{"formula": "MnNi2", "sg": "C2/m", "xc": "PBEsol+DMFT", "remark": "not the ground state", "largest lasting moment of a d shell in the paramagnet [μB]": 3.495, "largest instantaneous moment of a d shell [μB]": 3.662}
{"formula": "Co7Pd", "sg": "P-6m2", "case": "-0.5% biaxial strain in the (10-10) plane", "xc": "PBEsol+DMFT", "largest lasting moment of a d shell in the paramagnet [μB]": 0.877, "largest instantaneous moment of a d shell [μB]": 1.647, "mass enhancement of the quasiparticles": 2.303}
{"formula": "Pt2NiZn", "sg": "P4/mmm", "xc": "PBEsol+DMFT", "largest lasting moment of a d shell in the paramagnet [μB]": 0.376, "largest instantaneous moment of a d shell [μB]": 1.036}
{"formula": "VRh2", "sg": "Fmmm", "xc": "PBEsol+DMFT", "largest lasting moment of a d shell in the paramagnet [μB]": 0.316, "largest instantaneous moment of a d shell [μB]": 1.857, "mass enhancement of the quasiparticles": 1.268}
{"formula": "CoSbS", "sg": "Pca21", "xc": "PBEsol+DMFT", "largest lasting moment of a d shell in the paramagnet [μB]": 0.040, "largest instantaneous moment of a d shell [μB]": 1.343}
{"formula": "Y2Co3Rh", "sg": "R-3m", "xc": "PBEsol+DMFT", "remark": "not the ground state", "largest lasting moment of a d shell in the paramagnet [μB]": 0.399, "largest instantaneous moment of a d shell [μB]": 1.511, "mass enhancement of the quasiparticles": 1.683}
{"formula": "Ta2WMoN4", "sg": "Pmm2", "xc": "PBEsol+DMFT", "largest lasting moment of a d shell in the paramagnet [μB]": 0.124, "largest instantaneous moment of a d shell [μB]": 1.706, "mass enhancement of the quasiparticles": 1.059}
{"formula": "LiZrNiIn", "sg": "F-43m", "xc": "PBEsol+DMFT", "largest lasting moment of a d shell in the paramagnet [μB]": 0.037, "largest instantaneous moment of a d shell [μB]": 1.028}